Calculated properties

Q: What does r2SCAN give for intermetallic Pd5Au4In [#123]?
A: The energy above hull is 36 meV/atom, the cohesive energy is 3.90 eV/atom, the states at Fermi level is 0.29 per eV per atom, the unenhanced Sommerfeld coefficient is 6.8 mJ/(mol K²), the density is 14.47 g/cm³ and the formation energy with spin-orbit coupling is -0.238 eV/atom.

Task: estimate the r2SCAN result for TmRh4Ge2 (thulium rhodium germanide) [#62].
Answer: energy above hull 0.0 meV/atom, states at Fermi level 0.37 per eV per atom, unenhanced Sommerfeld coefficient 6.16 mJ/(mol K²) and density 11.26 g/cm³

Task: estimate the r²SCAN+rVV10 result for OsOCl4 [#87].
Answer: energy above hull 0.0 meV/atom, cohesive energy 3.51 eV/atom, states at Fermi level 0.11 per eV per atom, unenhanced Sommerfeld coefficient 1.56 mJ/(mol K²), density 4.46 g/cm³ and formation energy with spin-orbit coupling -0.734 eV/atom

Task: estimate the r2SCAN result for Zr2Pd2CuAuIn2 [P-4m2].
Answer: energy above hull 32 meV/atom, cohesive energy 4.55 eV/atom, states at Fermi level 0.39 per eV per atom, unenhanced Sommerfeld coefficient 7.36 mJ/(mol K²), density 10.29 g/cm³ and formation energy with spin-orbit coupling -0.589 eV/atom